First-principles data

crystal	space group	method	remark	electron band mass [m₀]
clinoatacamite (Cu<sub>2</sub>O<sub>3</sub>H<sub>3</sub>Cl)	-	r2SCAN meta-GGA	-	25.00
K3Dy2HoSe6	C2/m	r²SCAN+rVV10	-	0.51
rubidium potassium copper arsenide (RbKCuAs)	P2<sub>1</sub>/m	SOGGA	-	0.26
Rb<sub>5</sub>HBr<sub>3</sub>F	Cm	DFT (PBEsol)	-	0.74
NaSn2VCl8	P2/m	r²SCAN+U+rVV10	-	6.80
yttrium gallium aluminum phosphide (Y<sub>3</sub>GaAl<sub>3</sub>P<sub>7</sub>)	R3m	DFT (PBEsol)	-	1.26
zinc cadmium niobium nitride (ZnCdNbN<sub>3</sub>)	Cm	DFT (PBEsol)	-	1.14
beta-Sr2SiO4	P21/c	r²SCAN+rVV10	-	0.45
Pb<sub>7</sub>Se<sub>2</sub>Te<sub>5</sub>	C2/m	rVV10	doubtful	0.12
francium lithium sulfide (FrLi<sub>3</sub>S<sub>2</sub>)	P-3m1	SCAN+rVV10	-	0.39
Na3Co2MnO6	C2/m	r²SCAN+U	-	4.10
lithium calcium silver chloride (LiCa<sub>2</sub>AgCl<sub>6</sub>)	R3	DFT (PBEsol)	-	0.48